We ran vdW-DF3-opt1 on monoclinic BaC2 (space group No. 12) and found that its lowest zone-center optical phonon frequency (negative if imaginary) is 39.91 cm-1.

We ran DFT (PBEsol) on rhombohedral Sr3Zn3BiAs2H3 (space group No. 146) (at 2.5 GPa) and found that its lowest zone-center optical phonon frequency (negative if imaginary) is 72.18 cm-1.

When tetragonal PNO (space group No. 81) is calculated with DFT (PBEsol), the lowest zone-center optical phonon frequency (negative if imaginary) is 79.66 cm-1, the κl,avg (300 K) is 32.14 W/(m K), the basal-plane (⊥ c) lattice thermal conductivity at T = 300 K is 35.75 W/(m K), the κL along the c axis at 300 K is 24.93 W/(m K) and the lattice thermal conductivity (κxx + κyy + κzz)/3 at 300 K with one isotope per element is 32.17 W/(m K).

When CdZn3O4 (space group R3m) (-1.6% biaxial strain in the (11-20) plane) is calculated with r2SCAN meta-GGA, the lowest zone-center optical phonon frequency (negative if imaginary) is 35.96 cm-1.